DFT results

DFT-r2SCAN run on GeSi₃ in P3̄m1 finished: unit cell volume (8 atoms) = 165.8 Å³, volume per atom = 20.73 Å³
DFT-PBE run on In4NPAs2 in Cm finished: unit cell volume (16 atoms) = 398.0 Å³
r2SCAN+D3(BJ) run on ZnTe (zinc telluride) finished: unit cell volume (Z = 4) = 224.5 Å³
PET-OMat-S+D3(BJ) (machine-learned potential) run on SbSBr (antimony sulfide bromide) in P3m1 finished: unit cell volume = 83.88 Å³, number of formula units Z = 1